Computed values

Within HSE06, Ag1 Cd1 K1 S1 Se1 [#2] (remark: doubtful: it includes the strain energy of another functional's geometry) is found to have a formation energy referenced to the P2/c phases of KAgCdSe2 and KAgCdS2 of 0.097 meV atom⁻¹.